Crystal & Space group & System & Method & Longest center-to-vertex distance in the Pt coordination polyhedron [Å] & Volumetric change [%] \\
\hline
Co2Ni3Pt3Al4 & Pm & at 15 GPa & r2SCAN & 2.751 & -6.962 \\